Calculated properties

According to r2SCAN, the F 1s XPS peak of BaAgSeF (P4/nmm) (reference: LiF, in space group 225) has a binding energy shift of 2.50 eV, an initial state part of the shift of 4.11 eV and a screening part of the shift of -1.61 eV.